compound; symmetry; case; method; result
Sr6Cu(CN2)2N3; P21/c; electrons; r2SCAN with spin–orbit coupling; "max. power factor/τ (T = 300 K) 7.9 ×10¹⁰ W/(m K² s); max. power factor/τ (T = 600 K) 19 ×10¹⁰ W/(m K² s); max. power factor/τ (T = 900 K) 30 ×10¹⁰ W/(m K² s)"
Ca3Mg2Cu2P4; P-3m1, No. 164; -; r2SCAN meta-GGA; "electron mass m* in the basal (ab) plane 0.49 m₀; effective mass of electrons along the crystallographic c axis 3.4 m₀"
Rb2AgMoBr6; R-3m, No. 166; -; r2SCAN+U+rVV10; ΔHf -1.26 eV/atom
Ti3GaN; Cmcm, No. 63; -; r2SCAN meta-GGA; net magnetization 0.00 Bohr magnetons per atom